DFT results

a calculation of effective masses (r2SCAN on HSE06+D3's structure, without spin-orbit coupling) run on TlGaSe₂ (I4/mcm, no. 140) finished: hole effective mass in the lightest direction = 0.35 m0, highest hole effective mass in any crystal direction = 4.75 m0, energy separation to the next band at the valence band maximum = 0.96 eV, closest approach in energy of the next band to the lowest conduction band in the vicinity of the CBM = 1.81 eV, minimum splitting between the top two valence bands near the VBM = 0.91 eV, average effective mass of the heavier carrier (r2SCAN) = 0.51 m0
r2SCAN run on InTeI (Cmc2₁, no. 36) finished: hole effective mass in the lightest direction = 0.36 m0, highest hole effective mass in any crystal direction = 1.01 m0, density of states effective mass of holes m_dh = 0.79 m0, energy separation to the next band at the valence band maximum = 0.14 eV, minimum splitting between the top two valence bands near the VBM = 0.07 eV, magnitude of the exchange splitting of the valence band edge = 0.00 eV
a calculation of effective masses (r2SCAN on HSE06+D3's structure, without spin-orbit coupling) run on ordered In₀.₅Ga₀.₅Te (P6₃mc, no. 186) finished: hole effective mass in the lightest direction = 0.09 m0, highest hole effective mass in any crystal direction = 0.92 m0, energy separation to the next band at the valence band maximum = 0.96 eV, closest approach in energy of the next band to the lowest conduction band in the vicinity of the CBM = 0.62 eV, minimum splitting between the top two valence bands near the VBM = 0.86 eV, average effective mass of the heavier carrier (r2SCAN) = 0.26 m0
a calculation of effective masses (r2SCAN on HSE06's structure, without spin-orbit coupling) run on Zn3SeS2 (Cmc21) finished: hole effective mass in the lightest direction = 0.27 m0, highest hole effective mass in any crystal direction = 6.346 m0, energy separation to the next band at the valence band maximum = 0.24 eV
a calculation of effective masses (r2SCAN on HSE06+D3's structure, without spin-orbit coupling) run on LiCaAs (Pnma, no. 62) finished: hole effective mass in the lightest direction = 0.19 m0, highest hole effective mass in any crystal direction = 0.80 m0, energy separation to the next band at the valence band maximum = 0.18 eV, closest approach in energy of the next band to the lowest conduction band in the vicinity of the CBM = 0.00 eV, minimum splitting between the top two valence bands near the VBM = 0.12 eV, average effective mass of the heavier carrier (r2SCAN) = 0.52 m0
a calculation of effective masses (r2SCAN on HSE06's structure, without spin-orbit coupling) run on Tl2GeF6 (P-3m1) finished: hole effective mass in the lightest direction = 1.62 m0, highest hole effective mass in any crystal direction = 7.22 m0, energy separation to the next band at the valence band maximum = 0.34 eV, closest approach in energy of the next band to the lowest conduction band in the vicinity of the CBM = 1.39 eV, minimum splitting between the top two valence bands near the VBM = 0.00 eV, average effective mass of the heavier carrier (r2SCAN) = 2.18 m0
a calculation of effective masses (r2SCAN on HSE06's structure, without spin-orbit coupling) run on ZnSnGeO5 (C2/c) finished: hole effective mass in the lightest direction = 1.88 m0, highest hole effective mass in any crystal direction = 4.18 m0, energy separation to the next band at the valence band maximum = 0.31 eV, closest approach in energy of the next band to the lowest conduction band in the vicinity of the CBM = 3.63 eV, minimum splitting between the top two valence bands near the VBM = 0.09 eV
a calculation of effective masses (r2SCAN on HSE06's structure, without spin-orbit coupling) run on MgBe2N2 (P-3m1) finished: hole effective mass in the lightest direction = 1.02 m0, highest hole effective mass in any crystal direction = 2.89 m0, energy separation to the next band at the valence band maximum = 0.00 eV, closest approach in energy of the next band to the lowest conduction band in the vicinity of the CBM = 2.06 eV, minimum splitting between the top two valence bands near the VBM = 0.00 eV